Calculated properties

[PBEsol+DMFT] Sc₄RuAg₃ [P4/mmm]: largest lasting magnetic moment of any d shell in the paramagnetic regime = 0.000 Bohr magnetons, largest instantaneous d-electron local moment = 1.438 Bohr magnetons, quasiparticle mass enhancement 1/Z = 1.008
[PBEsol+DMFT] WVTe₄ [Cm]: largest lasting magnetic moment of any d shell in the paramagnetic regime = 0.273 Bohr magnetons, largest instantaneous d-electron local moment = 1.881 Bohr magnetons, quasiparticle mass enhancement 1/Z = 1.158
[PBEsol+DMFT] MgAgAs-type TiPtGe: largest lasting magnetic moment of any d shell in the paramagnetic regime = 0.051 Bohr magnetons, largest instantaneous d-electron local moment = 1.558 Bohr magnetons
[PBEsol+DMFT] MnPt12In3 [P4/mmm]: largest lasting magnetic moment of any d shell in the paramagnetic regime = 3.910 Bohr magnetons, largest instantaneous d-electron local moment = 4.019 Bohr magnetons
[PBEsol+DMFT] Rh₇Au₂ [P3̄1m]: largest lasting magnetic moment of any d shell in the paramagnetic regime = 0.257 Bohr magnetons, largest instantaneous d-electron local moment = 1.316 Bohr magnetons, quasiparticle mass enhancement 1/Z = 1.263
[PBEsol+DMFT] Mn₃C₄ [Immm], cell parameters taken from Mn₃B₄: largest lasting magnetic moment of any d shell in the paramagnetic regime = 1.856 Bohr magnetons, largest instantaneous d-electron local moment = 2.564 Bohr magnetons
[PBEsol+DMFT] Ta₅Mo₂ [R3̄m]: largest lasting magnetic moment of any d shell in the paramagnetic regime = 0.030 Bohr magnetons, largest instantaneous d-electron local moment = 1.720 Bohr magnetons, quasiparticle mass enhancement 1/Z = 1.024
[PBEsol+DMFT] SrFe₂O₆ [P6₃/mcm] (remark: not the ground state): largest lasting magnetic moment of any d shell in the paramagnetic regime = 2.811 Bohr magnetons, largest instantaneous d-electron local moment = 3.082 Bohr magnetons
[PBEsol+DMFT] BaVO₂H [P4/mmm]: largest lasting magnetic moment of any d shell in the paramagnetic regime = 1.931 Bohr magnetons, largest instantaneous d-electron local moment = 2.220 Bohr magnetons
[PBEsol+DMFT] BaCaMn₄Bi₄ [Pm] (remark: not the ground state): largest lasting magnetic moment of any d shell in the paramagnetic regime = 3.606 Bohr magnetons, largest instantaneous d-electron local moment = 3.734 Bohr magnetons
[PBEsol+DMFT] Zr₃TiC₂In₂ [P3m1]: largest lasting magnetic moment of any d shell in the paramagnetic regime = 0.043 Bohr magnetons, largest instantaneous d-electron local moment = 1.548 Bohr magnetons, quasiparticle mass enhancement 1/Z = 1.035
[PBEsol+DMFT] Cr2S3 [R-3c]: largest lasting magnetic moment of any d shell in the paramagnetic regime = 2.789 Bohr magnetons, largest instantaneous d-electron local moment = 3.072 Bohr magnetons
[PBEsol+DMFT] CrAl₃ [I4/mmm] (remark: not the ground state): largest lasting magnetic moment of any d shell in the paramagnetic regime = 2.178 Bohr magnetons, largest instantaneous d-electron local moment = 2.781 Bohr magnetons
[PBEsol+DMFT] Nb3As [Pm-3n]: largest lasting magnetic moment of any d shell in the paramagnetic regime = 0.108 Bohr magnetons, largest instantaneous d-electron local moment = 1.723 Bohr magnetons, quasiparticle mass enhancement 1/Z = 1.100
[PBEsol+DMFT] MnAl (manganese aluminum) [Pm3̄m]: largest lasting magnetic moment of any d shell in the paramagnetic regime = 2.517 Bohr magnetons, largest instantaneous d-electron local moment = 2.936 Bohr magnetons
[PBEsol+DMFT] TiSeO [P3₁]: largest lasting magnetic moment of any d shell in the paramagnetic regime = 0.000 Bohr magnetons, largest instantaneous d-electron local moment = 1.319 Bohr magnetons
[PBEsol+DMFT] Mg₂Hf₂Pd [I4/mmm]: largest lasting magnetic moment of any d shell in the paramagnetic regime = 0.032 Bohr magnetons, largest instantaneous d-electron local moment = 0.820 Bohr magnetons, quasiparticle mass enhancement 1/Z = 1.005
[PBEsol+DMFT] Co₂NiAgAl₄ [C2/m]: largest lasting magnetic moment of any d shell in the paramagnetic regime = 0.222 Bohr magnetons, largest instantaneous d-electron local moment = 1.333 Bohr magnetons
[PBEsol+DMFT] AlB2-type chromium diboride: largest lasting magnetic moment of any d shell in the paramagnetic regime = 1.055 Bohr magnetons, largest instantaneous d-electron local moment = 2.147 Bohr magnetons, quasiparticle mass enhancement 1/Z = 2.602
[PBEsol+DMFT] Zr₄NbC₅ [R3̄m]: largest lasting magnetic moment of any d shell in the paramagnetic regime = 0.072 Bohr magnetons, largest instantaneous d-electron local moment = 1.645 Bohr magnetons
[PBEsol+DMFT] (001) Ti₄MnSe₈ surface [F4̄3m], film 5.2 angstroms in thickness: largest lasting magnetic moment of any d shell in the paramagnetic regime = 4.377 Bohr magnetons, largest instantaneous d-electron local moment = 4.434 Bohr magnetons
[PBEsol+DMFT] Cu₆PbO₈ [Fm3̄m], pressure: 6 GPa: largest lasting magnetic moment of any d shell in the paramagnetic regime = 0.796 Bohr magnetons, largest instantaneous d-electron local moment = 0.923 Bohr magnetons
[PBEsol+DMFT] CrFe₆Ni₇ [P4/mmm], pressure: 1.5 GPa: largest lasting magnetic moment of any d shell in the paramagnetic regime = 2.193 Bohr magnetons, largest instantaneous d-electron local moment = 2.563 Bohr magnetons
[PBEsol+DMFT] inverse Heusler Mn₂CoSi [F4̄3m]: largest lasting magnetic moment of any d shell in the paramagnetic regime = 2.655 Bohr magnetons, largest instantaneous d-electron local moment = 3.012 Bohr magnetons